First-principles data

We ran r2SCAN on a (10-10) slab of trigonal Mn3Ni2Zn (space group P-3m1) and found that its surface energy σ is 1.80 J m⁻².
When a (01-12) slab of rhombohedral SrLaTa2O3N3 (space group R32) is calculated with r2SCAN, the surface energy σ is 1.45 J m⁻².
When a (010) slab of orthorhombic AlSiCN (space group Pca21) is calculated with r2SCAN, the surface energy σ is 2.31 J m⁻².
When the (110) surface of Zn2SeTe (space group I-42d) (6.2 Å film) is calculated with Stillinger-Weber (force field), the surface energy σ is 0.82 J m⁻².
We ran r2SCAN on the (121) surface of Co3B (space group Pnma) and found that its surface energy σ is 2.64 J m⁻².
When a (11-20) slab of trigonal Ta3W2Mo (space group P3m1) (9.1 Å thin film) is calculated with r²SCAN+SOC (remark: doubtful: it includes the strain energy of another functional's geometry), the surface energy σ is 2.92 J m⁻².
We ran r2SCAN on the (331) surface of Mn2VAl (space group Fm-3m) and found that its surface energy σ is 2.15 J m⁻².
When the (100) surface of C7H7KO6S (space group P-1) (ending in H2O2 over 2 H) is calculated with r²SCAN+rVV10, the surface energy σ is 0.20 J m⁻².
When the (010) surface of La2PtSe (space group Cmcm) is calculated with r2SCAN, the surface energy σ is 0.48 J m⁻².
When a (105) slab of tetragonal V5SiC2 (space group I4/mcm) is calculated with r2SCAN, the surface energy σ is 3.32 J m⁻².
We ran r2SCAN on a (110) slab of monoclinic AgAuS4 (space group P2/c) (outermost layer S, subsurface S) and found that its surface energy σ is 0.23 J m⁻².
We ran r2SCAN on the (11-20) surface of HgGa4Sb4Te (space group R3m) (4.4 Å film) and found that its surface energy σ is 0.36 J m⁻².
We ran r²SCAN+rVV10 on a (001) slab of monoclinic Cd2Si2AsP3 (space group C2) (remark: perhaps lowered by a distortion) and found that its surface energy σ is 0.98 J m⁻².
When a (111) slab of sulvanite-type Cu3NbTe4 is calculated with r²SCAN+rVV10 (remark: may be polar), the surface energy σ is 0.72 J m⁻².
We ran r2SCAN on a (10-10) slab of hexagonal Ti4SiN3 (space group P63/mmc) and found that its surface energy σ is 1.65 J m⁻².
We ran r2SCAN on a (100) slab of tetragonal SrRh2Zn2 (space group I4/mmm) (8.5 Å thin film) and found that its surface energy σ is 1.20 J m⁻².
We ran r2SCAN on a (131) slab of monoclinic Ca3Ir2C (space group C2/c) (outermost layer Ca3IrC, subsurface Ir) and found that its surface energy σ is 0.98 J m⁻².
When the (110) surface of AgHg2AlTe4 (space group I-4) is calculated with r2SCAN (remark: perhaps lowered by a distortion), the surface energy σ is 0.32 J m⁻².
When the (010) surface of PbSn5Se6 (space group C2/m) (12.7 Å film) is calculated with r²SCAN+rVV10, the surface energy σ is 0.37 J m⁻².
We ran PBEsol on a (100) slab of tetragonal BaAg2Ge2 (space group I4/mmm) (6.8 Å thin film) and found that its surface energy σ is 0.90 J m⁻².
We ran r²SCAN+rVV10 on a (10-11) slab of rhombohedral Sb4Te3 (space group R-3m) (outermost layer Te, subsurface Sb) and found that its surface energy σ is 0.51 J m⁻².
We ran r2SCAN on a (112) slab of tetragonal CaY2Au6 (space group I4/mmm) and found that its surface energy σ is 0.95 J m⁻².
When the (112) surface of ZrCuAl4 (space group I4/mmm) is calculated with r2SCAN, the surface energy σ is 1.47 J m⁻².
We ran r2SCAN on a (001) slab of orthorhombic KPO2F2 (space group Pnma) and found that its surface energy σ is 0.12 J m⁻².
We ran r2SCAN on the (101) surface of Ta5B6 (space group Cmmm) and found that its surface energy σ is 3.09 J m⁻².
We ran r2SCAN on the (011) surface of LiNbO2F2 (space group P21) and found that its surface energy σ is 0.62 J m⁻².
When the (110) surface of La5Ir4Sn10 (space group P4/mbm) (ending in half a plane of La over 2 Sn) is calculated with r2SCAN, the surface energy σ is 1.07 J m⁻².
When the (301) surface of RbHg2In4 (space group I4/mmm) is calculated with r²SCAN+rVV10, the surface energy σ is 0.36 J m⁻².
We ran r2SCAN on a (010) slab of orthorhombic BaPdAs2 (space group Cmcm) (outermost layer As, subsurface Ba) and found that its surface energy σ is 0.88 J m⁻².
When a (110) slab of antiperovskite Ca3PbO (space group Pm-3m) is calculated with r2SCAN, the surface energy σ is 0.91 J m⁻².
When a (001) slab of tetragonal Al2SbP (space group I-42d) (outermost layer half a layer of Al, subsurface SbP) is calculated with r²SCAN+rVV10, the surface energy σ is 1.19 J m⁻².
When a (001) slab of triclinic Pb2MgZn7Sn2O8 (space group P1) is calculated with r²SCAN+rVV10, the surface energy σ is 0.41 J m⁻².